Crystal, Symmetry, Functional, Remark, Result
Al (aluminum), "Fm-3m, no. 225", DFT (LDA), -, cell volume V (4 atoms) 63.21 Å³
TlMgScI2Br4, C2, DFT (r2SCAN), -, volume of the unit cell (18 atoms) 641.7 Å³; volume per atom 35.65 Å³
CoIO6Sr, "P312, no. 149", hybrid DFT (HSE06), -, cell volume (9 atoms) 118.1 Å³; volume per atom 13.12 Å³
intermetallic AgAl, "I41/amd, no. 141", DFT (r2SCAN), -, volume of the conventional unit cell 132.1 Å³; number of formula units Z 4
francium potassium bromide FrK3Br4, "Cmmm, no. 65", HISS+SOC, -, volume of the unit cell (Z = 2) 645.1 Å³
cubic strontium zirconate, "Pm-3m, no. 221", DFT-PBE, -, cell volume V 73.29 Å³; number of formula units Z 1
CdMgOS2Zn, "Cmc21, no. 36", DFT-PBE, -, unit-cell volume (Z = 4) 456.0 Å³
Sn2PbSi, R3m, PET-OMAD-S (machine-learned potential), -, unit cell volume (hexagonal axes) 386.2 Å³; number of formula units Z 3
Au (gold), "Fm-3m, no. 225", DFT-PBEsol, -, volume of the unit cell (4 atoms) 67.98 Å³; volume per atom 16.99 Å³
tantalum tin selenide TaSnSe4, "P-6m2, no. 187", PBE+D3(BJ), -, cell volume V (6 atoms) 136.6 Å³
NiAuSn, I4/mmm, hybrid DFT (HSE06), -, cell volume 206.8 Å³; number of atoms in the cell 12
intermetallic VMnCoNi, "Pmmm, no. 47", DFT (r2SCAN), doubtful: it relaxed to a cell whose proportions differ from the given one's by over 8%, cell volume (4 atoms) 47.40 Å³; volume per atom 11.85 Å³